DFT results

r²SCAN+rVV10 predicts that α-Co2Si(001) deposited on rhombohedral InSe(0001) (remark: this method failed a lab check: work of separation) has a work of separation of 1.05 J/m².
HSE06 gives Sr4Mo3O10 (space group Immm) a sizes of the largest moments within atomic spheres (Mo) of 0.99 μB.
r2SCAN predicts that Ca2Pt2Zn15 (space group R-3m) has an electrons per atom (filled shells, Pt 5d) of 9.4, a band centre from the Fermi level (filled shells, Pt 5d) of -3.28 eV, an electrons per atom (filled shells, Zn 3d) of 10 and a band centre from the Fermi level (filled shells, Zn 3d) of -7.74 eV.
r²SCAN+rVV10 gives Sr2SnGeSe5 (space group Cmc21) (remark: metallic, and in good metals electrons carry most of the heat) a bulk over shear modulus of 1.97, a longitudinal sound speed of 3.62 km/s, a transverse sound speed of 1.99 km/s, a mean sound speed of 2.22 km/s, a Debye temperature of 220 K and a minimum lattice thermal conductivity of 0.47 W/(m K).
r²SCAN+U predicts that Sr8V6O19 (space group C2) (remark: without LO-TO splitting) has a highest zone-center phonon frequency of 875 cm-1.
HSE06 + spin-orbit coupling gives holes in β-calcium orthosilicate (remark: The holes are so heavy that they may hop rather than move in bands, which the calculation assumes) a highest power factor over relaxation time (300 K) of 7.9 ×10¹⁰ W/(m K² s), a highest power factor over relaxation time (600 K) of 7.8 ×10¹⁰ W/(m K² s) and a highest power factor over relaxation time (900 K) of 8.2 ×10¹⁰ W/(m K² s).
HSE06 predicts that TaCo4Al3 (space group P4/mmm) has a calculated band gap of 0.00 eV.
LDA gives an ordered BeSn0.5Ge0.5P2(100) slab (space group I-4) (slab thickness = 5.3 Å) (remark: doubtful: the cells may differ in a second way, such as a distortion that only some of them made, so their differences needn't come from the stated change) a surface electron affinity of 4.61 eV.
r²SCAN + spin-orbit coupling gives electron carriers in TaNiP (space group Pnma) (remark: The undoped crystal's own electrons and holes change the coefficient by 10 μV/K or more up to 10²⁰ per cm³ at 300 K, up to 10²¹ at 600 K and up to 10²¹ at 900 K, and the second set's often at heavier doping and lower temperature too. Those values, of which some even have their sign reversed, hang on the overlap, and on giving electrons and holes the same relaxation time. r2SCAN can close a real gap. HSE06 gives these bands no gap) a highest power factor over relaxation time (300 K) of 17 ×10¹⁰ W/(m K² s), a highest power factor over relaxation time (600 K) of 24 ×10¹⁰ W/(m K² s) and a highest power factor over relaxation time (900 K) of 14 ×10¹⁰ W/(m K² s).
r²SCAN+rVV10 predicts that C12H16OSi (space group P21) has a volume of 9.0 Å³/atom.
r²SCAN+rVV10 gives enargite-type Cu3PSe4(010) deposited on cubic CdF2(111) a work of separation of 0.529 J/m², a shortest distance across of 2.17 Å and an interface dipole of 0.0397 eV.
r2SCAN gives Sc8Ru2Pd (space group Imm2) a unscreened plasma energy of free electrons of 1.87 eV, a least unscreened plasma energy over polarisations of 1.29 eV, a lowest plasmon of 12.26 eV, a sunlight absorbed by an opaque piece of 48 %, a daylight through a 10 nm film of 24 % and a width of hyperbolic range of 0.00 eV.
r²SCAN+rVV10 and r²SCAN gives ordered W0.5Mo0.5Se1.5S0.5 (space group P-6m2) a hole Frohlich coupling of 0.023, a hole polaron binding of 0.82 meV and a hole polaron mass of 0.82 m_e.
r2SCAN predicts that Ni4Rh7Ir (space group P-1) has a magnetisation of 0.50 T and a spin polarisation at Fermi level of -8 %.
r2SCAN gives LaY3O6 (space group C2) (remark: signs depend on the cell's orientation) a piezoelectric stress coefficient (e14) of 0.00 C/m², a piezoelectric stress coefficient (e16) of -0.12 C/m², a piezoelectric stress coefficient (e21) of -0.20 C/m², a piezoelectric stress coefficient (e22) of -0.13 C/m², a piezoelectric stress coefficient (e23) of -0.06 C/m² and a piezoelectric stress coefficient (e25) of 0.01 C/m².
r²SCAN+rVV10 with HSE06 band edges gives monoclinic La2SiO5(10-1) covered by cubic ZrO2(110) a valence offset (film less substrate) of 0.50 eV and a conduction offset (film less substrate) of -0.75 eV.